Computed values

WGe2/AlAs(110); r2SCAN; interface energy 1.16 J/m^2
Ba2UCrO6 (barium uranium chromium oxide) (P4/mmm), P4/mmm order with 67% unlike pairs; PBEsol; mean atomic volume 14 Å³ per atom